Formula  Symmetry  Case  Theory  Remark  Result  observed
Mo₂Ni₃P  P6₃/mmc  -  r²SCAN  -  shear modulus G 140 GPa; elastic modulus 358 GPa; Poisson's ratio (μ) 0.28; mass per unit volume 9.34 g/cc; B 272 GPa; elastic anisotropy (universal index) 0.05  density = 9.15 g/cm³ (MgZn2 type, X-ray density, X-ray diffraction)
Hf₂Cu₃Ga  Fmmm  -  r²SCAN  -  formation energy per atom -0.3 eV/atom  -
C₅H₈N₂S  Cmcm  -  r²SCAN+rVV10  -  Vzz(N) -6.25 ×10²¹ V/m²; quadrupole asymmetry parameter for nitrogen 0.04; absolute value of the nuclear quadrupole coupling constant of nitrogen 3.09 MHz; highest NQR transition frequency for N 2.34 MHz; Vzz(S) 21.8 ×10²¹ V/m²; quadrupole asymmetry parameter for sulfur 0.43  -
Rb₂TiO₃  Cmce  -  r²SCAN  -  bulk modulus K 35 GPa  -
Li₂PuSbSe₄  P2/m  -  r²SCAN  -  maximum spin moment within an atomic sphere 4.81 Bohr magnetons  -
fcc Co (110)/orthorhombic La₃TaO₇ (110) Schottky contact  -  -  r²SCAN+rVV10 with HSE06 band edges  this method failed a lab check: a barrier's change between two metals on one substrate  barrier height ΦBn 1.49 eV; barrier height ΦBp 3.44 eV  -
InₓGa₁₋ₓAs (x = 0.875)/In₀.₀₆₂₅Al₀.₉₃₇₅As₀.₅₆₂₅Sb₀.₄₃₇₅, pseudomorphic on GaSb(001)  -  -  HSE06 + SOC  -  barrier height for electrons going from the first layer to the second layer 1.08 eV; barrier height for holes going from the first layer to the second layer -0.0122 eV; calculated energy gap of the first layer 0.218 eV; calculated energy gap of the second layer 1.28 eV  -
PtRh₅S₈  F4̄3m  -  r²SCAN  -  formation energy per atom -0.5 eV/atom  -
ordered Zn₀.₂₅Cd₀.₇₅S  Pm  -  PBEsol  -  formation energy per atom -0.7 eV/atom  -
LaSbS3  P21/c  -  HSE06  -  optical permittivity ε_opt 6.68; refractive index n 2.59; linear birefringence 0.108; normal-incidence reflectivity from ε∞ 0.196; electronic polarizability 20.1 Å³ per formula unit  -
Sr₂TbPaO₆  P2₁/c  -  r²SCAN  -  electron effective mass mn* (density of states) 16 mₑ; Nc at 300 K 1.5e+21 cm^-3; CB1–CB2 separation 0.00 eV; hole eff. mass 1.9 mₑ; hole density-of-states effective mass 3.6 mₑ; NV (300 K) 1.7e+20 cm^-3  -
CuAl₂Se₃I (010) surface  Cm  5.8 Å thick film  r²SCAN+D3(BJ)-ATM  -  surface formation energy 0.7 J/m^2  -
HfNb₃O₆  R3̄  vacancy on the oxygen sublattice, 18f site at (0.02, 0.2, 0.67), most favorable growth conditions for the defect  r²SCAN with HSE06 band edges  further charges may be stable  formation energy at the VBM for charge state +2 2.29 eV; formation energy at the VBM for charge state 0 1.94 eV; formation energy at the VBM for charge state -1 3.40 eV; formation energy at the VBM for charge state -2 5.19 eV  -
VAt2  P-3m1  -  r²SCAN+rVV10  -  shortest V–At bond length 2.94 Å  -
ScSnF₇  P2₁  -  r²SCAN  -  effective mass of electrons 1.20 mₑ  -
Tl(BF4)F  P-1  -  HSE06  -  calculated energy band gap 4.0 eV  -
Dy₂Co₂In (111) surface  Cmmm  -  r²SCAN  -  surface formation energy 1.4 J/m^2  -
cubic Rb₂TeBr₆  -  -  r²SCAN+rVV10, corrected for spin-orbit coupling  -  formation energy per atom -1.2 eV/atom  -
CdZnSe2  Cm  In on Cd's site, site 2a at 0 0 0  DD-RSH-CAM  -  (+1/0) thermodynamic transition level above the valence band edge 2.37 eV; (+1/0) thermodynamic transition level below the conduction band edge 0.02 eV  -
Rb₂UO₂I₄  C2/m  -  r²SCAN+rVV10  -  mean net atomic charge of Rb from Bader analysis 0.85 e; mean net atomic charge of U from Bader analysis 2.63 e; mean net atomic charge of O from Bader analysis -0.93 e; mean net atomic charge of I from Bader analysis -0.62 e  -
Sc₂BiSe  R3̄m  -  RPA on RPBE's orbitals, for r²SCAN+rVV10's lowest face  -  RPA surface energy 0.58 J/m^2  -
rhombohedral Bi₂Te₃ (0001) grown on rhombohedral KPrO₂ (0001)  -  -  r²SCAN+rVV10  -  work of separation per unit area 0.258 J/m^2; minimum interfacial distance 3.54 Å; interface dipole 2.27 eV  -
La2GaAl2Ge  Amm2  -  HISS  -  cell volume per atom 24 Å^3/atom  -
MgPtO₃  R3c  hole transport  HSE06 + SOC  -  thermoelectric power (TEP) at 600 K with doping of 1e+18 per cubic centimetre 774 uV/K; thermoelectric power (TEP) at 600 K with doping of 1e+19 per cubic centimetre 575 uV/K; thermoelectric power (TEP) at 600 K with doping of 1e+20 per cubic centimetre 378 uV/K; thermoelectric power (TEP) at 600 K with doping of 1e+21 per cubic centimetre 185 uV/K  -
La₂LuThN₄ (111) surface  P2/m  -  r²SCAN  -  electron work function 1.5 eV  -
Sc3Np(BO3)4  R3  -  r²SCAN+U  -  spin splitting between the valence band edges 2.01 eV; E_CBM(opposite spin) − E_CBM 0.25 eV  -
orthorhombic IrGe (011) grown on orthorhombic IrSi (011)  -  -  r²SCAN+rVV10  -  work of separation per unit area 3.79 J/m^2; minimum interfacial distance 2.42 Å; contact potential across the interface -0.123 eV  -
Mg2SeS  P3m1  -  r²SCAN  -  isochoric specific heat capacity (298 K) 0.561 J/(g K)  -
FeZrF6  P-1  -  r²SCAN+U  -  Vzz(Fe) 19.8 ×10²¹ V/m²; quadrupole asymmetry parameter for iron 0.04; Vzz(Zr) 2.96 ×10²¹ V/m²; quadrupole asymmetry parameter for zirconium 0.20; absolute value of the nuclear quadrupole coupling constant of zirconium 12.6 MHz; highest NQR transition frequency for Zr 3.75 MHz  -
BaScPt₂Al  I4̄m2  -  r²SCAN  -  interband ε2 at 0.5 eV 67; interband ε2 at 0.75 eV 28; interband ε2 at 1 eV 25; interband ε2 at 1.25 eV 23; interband ε2 at 1.5 eV 17; interband ε2 at 2 eV 16  -
ordered Na₀.₄K₀.₆Br  C2/m  -  r²SCAN  -  cell volume per atom 32 Å^3/atom  -
La₃CdAlS₇  P6₃  -  r²SCAN  -  nonlinear optical Miller delta δM 0.005 pm/V  -